Simulation summary

When cubic KMgF₃ (110)/orthorhombic NdGaO₃ (001) is calculated with r2SCAN+rVV10 with HSE06 band edges (remark: 4f levels left out), the VBO (KMgF₃ relative to NdGaO₃) is -3.46 eV and the CBO (KMgF₃ relative to NdGaO₃) is 0.658 eV.
When ScCuIn (F-43m) is calculated with DFT (PBEsol), the room-temperature resistivity is 48 micro-ohm cm.
When Nb2GaC (R-3m) is calculated with r2SCAN meta-GGA, the mean Nb Bader volume is 13.7 Å³, the mean Ga Bader volume is 20.0 Å³ and the mean C Bader volume is 11.1 Å³.
When KCaPS4 (P21/m) is calculated with r2SCAN+rVV10, the convex hull distance ΔE_hull is 0.0 meV atom⁻¹, the crystal binding energy relative to isolated atoms is 4.05 eV atom⁻¹ and the ρ_calc is 2.33 g/cm3.
We ran r2SCAN meta-GGA on tetragonal VPd₂Au (P4/mmm, #123) (in the VPd₂Cu lattice) and found that its mean distance to the closest neighbouring atom is 2.602 Å and its average distance from the Au site to its 12 nearest neighbors is 2.751 Å.
We ran N12 on Cd substituting for Si in Hf2Si (I4/mcm) (12.5% Cd) and found that its DOS near EF (about ±0.4 eV) is 0.643 states/eV per atom.
When rhombohedral Sc₂AsO (R3̄m, #166) is calculated with DFT (PBEsol), the heat of formation is -2.0 eV atom⁻¹.
We ran rVV10 on monoclinic RbTaOI₄ (C2, #5) and found that its K0 is 19 GPa.
When gamma-Ag₃SI is calculated with r2SCAN meta-GGA, the iodine electric field gradient (Vzz) is -1.78 ×10²¹ V/m², the asymmetry parameter η of the I EFG tensor is 0.00, the magnitude of CQ(I) is 29.6 MHz and the highest I NQR frequency is 8.87 MHz.
We ran r2SCAN+rVV10 on ZrO₂-Al₂O₃-Ta₂O₅ glass (molar ratio 63.9:19.7:16.3) (remark: a learned potential made the glass) and found that its optical dielectric constant is 4.20 and its εs is 18.2.
When hexagonal Rh₂(SeO₃)₃ (P6₃/m, #176) is calculated with r2SCAN meta-GGA, the convex hull distance ΔE_hull is 13 meV atom⁻¹, the crystal binding energy relative to isolated atoms is 3.93 eV atom⁻¹ and the ρ_calc is 4.88 g/cm3.
When n-type carriers in monoclinic NaAlP₂O₇ (P2₁/c, #14) is calculated with r2SCAN+SOC, the thermoelectric power (TEP) at 900 K with doping of 1e+18 per cubic centimetre is -548 uV/K, the thermoelectric power (TEP) at 900 K with doping of 1e+19 per cubic centimetre is -351 uV/K and the thermoelectric power (TEP) at 900 K with doping of 1e+20 per cubic centimetre is -167 uV/K.
We ran DFT (PBEsol) on BaAgBi (P63/mmc) and found that its softest optical mode frequency at q = 0 (negative if unstable) is 27.99 cm^-1.
We ran r2SCAN+U shifted to the HSE06 gap on MgVSiO5 (P1) and found that its RI (λ = 589 nm, close to the ac-plane normal) is 1.90, its n(589 nm) at 8° from the a axis is 1.92 and its n at 589 nm along the indicatrix axis 8° from the crystallographic c axis is 2.11.
When tetragonal Sc₄RhAg₃ (P4/mmm, #123) is calculated with r2SCAN meta-GGA, the 400–700 nm absorption cross section per volume of a sphere in water in the small-particle limit is 26 μm²/μm³ and the 700–1350 nm absorption cross section per volume of a sphere in water in the small-particle limit is 9.9 μm²/μm³.
We ran r2SCAN meta-GGA on tetragonal Sn₂OF₂ (P4₂/nmc, #137) and found that its n-type DOS effective mass is 1.4 m_e, its effective conduction band density of states (300 K) is 4e+19 cm⁻³, its CB1–CB2 separation is 0.00 eV, its effective mass of holes is 1.5 m_e, its density of states effective mass of holes is 2.5 m_e and its effective valence band density of states (300 K) is 9.9e+19 cm⁻³.
When orthorhombic ordered Mg₀.₅Zn₀.₅Te (Pmn2₁, #31) is calculated with r2SCAN+rVV10, the ratio of bulk to shear moduli (K/G) is 2.57, the longitudinal sound velocity vL is 3.80 km/s, the transverse speed of sound is 1.92 km/s, the average sound velocity is 2.16 km/s, the Debye characteristic temperature is 205 K and the κ_min is 0.43 W/m·K.
We ran HSE06 hybrid DFT on Y2Ge2O7 (C2/m) and found that its calculated min. direct gap is 5.94 eV, its ρ_calc is 4.66 g/cm3 and its energy relative to the most stable decomposition products is -41 meV atom⁻¹.
When orthorhombic NaSc(BH₄)₄ (Cmcm, #63) is calculated with r2SCAN+SOC, the valence-band spin splitting is 0.00 meV, the linear-in-k valence-band spin-splitting parameter is 0.00 eV Å, the spin splitting of the conduction band is 0.00 meV and the conduction-band spin-splitting coefficient α is 0.00 eV Å.
When orthorhombic KCuAlF₆(001) surface (Pnma, #62) (outermost layer K, subsurface 3 F, from the bulk band edges) is calculated with HSE06 hybrid DFT, the surface IP is 8.0 eV.
When holes in Tl2PbCr2O8 (R-3m) is calculated with HSE06+SOC, the (S²σ/τ)_max at room temperature is 24 ×10¹⁰ W/(m K² s), the (S²σ/τ)_max at T = 600 K is 39 ×10¹⁰ W/(m K² s) and the (S²σ/τ)_max at T = 900 K is 47 ×10¹⁰ W/(m K² s).
When monoclinic La₃In₄Al₂ (C2/m, #12) is calculated with r2SCAN meta-GGA, the lanthanum 5d density of states at the Fermi energy per eV per lanthanum atom is 0.78, the lanthanum 4f density of states at the Fermi energy per eV per lanthanum atom is 0.074, the indium 5s density of states at the Fermi energy per eV per indium atom is 0.030, the indium 5p density of states at the Fermi energy per eV per indium atom is 0.22 and the aluminum 3p density of states at the Fermi energy per eV per aluminum atom is 0.21.
When Ca2RhCuGa (Imm2) is calculated with DFT (PBEsol), the heat of formation is -0.5 eV atom⁻¹.
When rhombohedral Zr₂V₃Mn (R3̄m, #166) is calculated with r2SCAN meta-GGA, the hyperbolic bandwidth is 0.00 eV and the interband ε2 averaged over 800–2500 nm is 45.
As measured, AgNbO3 (phase not stated) has a band gap of 2.8 eV (approximate). We ran RS-DDH on monoclinic AgNbO₃ (C2/m, #12) and found that its calculated band gap Eg is 3.2 eV.
We ran PET-OMat-S (machine-learned potential) on tetragonal Ca₂GeSiN₄ (I4̄, #82) and found that its atomic volume is 13 Å3/atom.
We ran r2SCAN meta-GGA on tetragonal MnPd₄CuGa₂ (P4/mmm, #123) (at p = 3 GPa) and found that its net magnetization is 0.0 μB/atom.
We ran r2SCAN+rVV10 shifted to the HSE06 gap on triclinic CuNpO₂(TeO₃)₂ (P1̄, #2) and found that its static refractive index n(0) is 2.17, its high-frequency dielectric constant is 4.72, its index of refraction at 589 nm is 2.27, its zero-frequency electronic birefringence Δn(0) is 0.293, its 589 nm birefringence is 0.331 and its Vd is 15.
We ran HSE06 hybrid DFT on orthorhombic MgZnAl₄As₄Te₂ (Pmc2₁, #26) and found that its calculated min. direct gap is 2.39 eV.
We ran r2SCAN meta-GGA on monoclinic AgCu₃F₆ (C2/m, #12) and found that its elastic constant C44 is 4.0 GPa, its elastic constant C55 is 10.8 GPa, its elastic constant C66 is 33.0 GPa, its elastic constant C15 is -20.4 GPa, its elastic constant C25 is -6.7 GPa and its elastic constant C35 is -12.3 GPa.
We ran r2SCAN meta-GGA on tetragonal Mg₄Hf (I4/mmm, #139) and found that its mean Mg Bader volume is 17.2 Å³ and its mean Hf Bader volume is 40.9 Å³.
We ran r2SCAN+rVV10 with HSE06 band edges on Cr on Cd's site in wurtzite CdTe (P63mc) (in the growth that favours it most) and found that its E_form (EF at midgap) is 0.87 eV.